[PBE+D3(BJ)] TiSn₂S₆ [P3̄m1, No. 164]: unit cell volume (9 atoms) = 190.3 Å³, volume per atom = 21.15 Å³
[SevenNet-0 (machine-learned potential)] Mo2Al2Cu [I4mm] (remark: doubtful: it relaxed to a cell whose proportions differ from the given one's by over 8%): unit cell volume (10 atoms) = 148.2 Å³, volume per atom = 14.82 Å³